DFT results

Tl2RuBr2F4 (P-1) / HSE06 hybrid DFT / computed least direct gap 1.74 eV
ZnSnP2O7 (P-1) / r2SCAN meta-GGA / computed least direct gap 3.85 eV / computed band gap with spin-orbit coupling 3.74 eV
CaPb3Te4 (R-3m) / r2SCAN+rVV10 / computed least direct gap 1.30 eV
GdHPo (P-6m2) / HSE06 hybrid DFT / computed least direct gap 2.15 eV / computed band gap with spin-orbit coupling 1.55 eV